{"compound": "Cu2Al", "space_group": "Cmmm", "method": "vdW-DF-C09", "volume of the conventional unit cell [Å³]": 149.0, "number of atoms in the cell": 12}
{"compound": "Ba₂La₂O₂S₃", "space_group": "No. 12", "method": "TM", "volume of the conventional unit cell (18 atoms) [Å³]": 456.5}
{"compound": "SnGe", "space_group": "Pmna", "method": "DFT (r2SCAN)", "volume of the conventional unit cell [Å³]": 229.4, "number of formula units Z": 4}
{"compound": "HfTaPt₁₀", "space_group": "No. 12", "method": "DFT (r2SCAN)", "volume of the conventional unit cell (24 atoms) [Å³]": 377.1}
{"compound": "Sn2Ge3SSe4", "space_group": "Cm", "method": "MACE-MPA-0 (machine-learned potential)", "volume of the conventional unit cell [Å³]": 494.4, "number of atoms in the cell": 20, "volume per atom [Å³]": 24.72}
{"compound": "Ti₂Co₂NiCuIn₂", "space_group": "No. 115", "method": "DFT (r2SCAN)", "volume of the conventional unit cell (8 atoms) [Å³]": 114.2}
{"compound": "Ga₂Al₄N₃As₃", "space_group": "No. 156", "method": "optB88-vdW", "volume of the conventional unit cell [Å³]": 204.6, "number of formula units Z": 1, "volume per atom [Å³]": 17.05}
{"compound": "cubic Laves phase ZrCr₂", "method": "MACE-MPA-0 (machine-learned potential)", "volume of the conventional unit cell (24 atoms) [Å³]": 368.6, "volume per atom [Å³]": 15.36}
{"compound": "OsCoNiSi₆", "space_group": "No. 44", "method": "DFT-LDA", "volume of the conventional unit cell [Å³]": 240.3, "number of formula units Z": 2, "volume per atom [Å³]": 13.35}
{"compound": "Ra₂SrMoO₆", "space_group": "No. 148", "method": "DFT (r2SCAN)", "volume of the conventional unit cell (hexagonal axes) [Å³]": 489.6, "number of formula units Z": 3, "volume per atom [Å³]": 16.32}
{"compound": "Zn₂Ti₃O₈", "space_group": "No. 143", "method": "DFT (r2SCAN)", "volume of the conventional unit cell (Z = 1) [Å³]": 179.4}
{"compound": "ordered Si₀.₅Ge₀.₅", "space_group": "No. 156", "method": "DFT-LDA", "volume of the conventional unit cell (6 atoms) [Å³]": 127.3}